Task: estimate the r²SCAN result for alpha-lanthanum metaborate.
Answer: total spin moment 0.00 μB per formula unit

Q: What does r²SCAN give for InHfY (#129)?
A: The net magnetic moment is 0.00 μB per formula unit.